Simulation summary

- NaVI₄ [P1̄]: r2SCAN+U+rVV10 in-plane electron mass 4.6 mₑ, electron effective mass for density of states calculations 3.9 mₑ, NC (300 K) 1.9e+20 per cm³, energy distance to the next-lowest conduction band with the same spin orientation 0.86 eV, opposite-spin CB edge relative to the overall CB minimum 1.46 eV, hole eff. mass 1.2 mₑ
- Ca2CdCl6 [C2/m]: r2SCAN+rVV10 in-plane electron mass 0.51 mₑ, electron effective mass for density of states calculations 0.54 mₑ, NC (300 K) 1e+19 per cm³, splitting between the lowest and second-lowest conduction bands 1.50 eV, hole eff. mass 2.5 mₑ, in-plane mh* 4.3 mₑ
- Sb₂O₃ [C2/m]: r2SCAN+rVV10 in-plane electron mass 0.44 mₑ, electron effective mass for density of states calculations 0.91 mₑ, NC (300 K) 2.2e+19 per cm³, splitting between the lowest and second-lowest conduction bands 1.28 eV, hole eff. mass 0.43 mₑ, in-plane mh* 0.35 mₑ
- TiTeSe₄ [P2/m]: r2SCAN+rVV10 in-plane electron mass 0.55 mₑ, electron effective mass for density of states calculations 3.3 mₑ, NC (300 K) 1.5e+20 per cm³, splitting between the lowest and second-lowest conduction bands 0.00 eV, hole eff. mass 0.20 mₑ, in-plane mh* 0.15 mₑ
- DySI [Pmmn]: r2SCAN+rVV10 in-plane electron mass 0.75 mₑ, electron effective mass for density of states calculations 1.3 mₑ, NC (300 K) 3.6e+19 per cm³, splitting between the lowest and second-lowest conduction bands 0.14 eV, hole eff. mass 0.93 mₑ, in-plane mh* 1.1 mₑ
- CuC₂NH₂Br [P1̄]: r2SCAN+rVV10 in-plane electron mass 5.0 mₑ, electron effective mass for density of states calculations 5.7 mₑ, NC (300 K) 3.4e+20 per cm³, splitting between the lowest and second-lowest conduction bands 1.16 eV, hole eff. mass 3.6 mₑ, in-plane mh* 2.5 mₑ
- LiSnBr₃ [Cmc2₁]: r2SCAN+rVV10 in-plane electron mass 0.61 mₑ, electron effective mass for density of states calculations 2.4 mₑ, NC (300 K) 9e+19 per cm³, splitting between the lowest and second-lowest conduction bands 0.01 eV, hole eff. mass 2.6 mₑ, in-plane mh* 2.4 mₑ
- GaIrCl₆ [C2]: r2SCAN+rVV10 in-plane electron mass 4.8 mₑ, electron effective mass for density of states calculations 11 mₑ, NC (300 K) 8.6e+20 per cm³, splitting between the lowest and second-lowest conduction bands 0.07 eV, hole eff. mass 2.4 mₑ, in-plane mh* 2.3 mₑ
- SbBO3 [P-1]: r2SCAN+rVV10 in-plane electron mass 1.1 mₑ, electron effective mass for density of states calculations 1.8 mₑ, NC (300 K) 6.2e+19 per cm³, splitting between the lowest and second-lowest conduction bands 0.52 eV, hole eff. mass 0.92 mₑ, in-plane mh* 0.83 mₑ
- InSe₃ [P1]: r2SCAN+rVV10 in-plane electron mass 0.49 mₑ, electron effective mass for density of states calculations 1.0 mₑ, NC (300 K) 2.7e+19 per cm³, splitting between the lowest and second-lowest conduction bands 0.60 eV, hole eff. mass 1.8 mₑ, in-plane mh* 1.4 mₑ
- NdBr2Cl [Cmcm]: r2SCAN+rVV10 in-plane electron mass 1.4 mₑ, electron effective mass for density of states calculations 1.3 mₑ, NC (300 K) 3.6e+19 per cm³, splitting between the lowest and second-lowest conduction bands 0.20 eV, hole eff. mass 1.3 mₑ, in-plane mh* 0.96 mₑ
- NiAu₂F₈ [C2]: r2SCAN+U+rVV10 in-plane electron mass 1.6 mₑ, electron effective mass for density of states calculations 6.3 mₑ, NC (300 K) 3.9e+20 per cm³, energy distance to the next-lowest conduction band with the same spin orientation 0.02 eV, hole eff. mass 9.0 mₑ, in-plane mh* 25 mₑ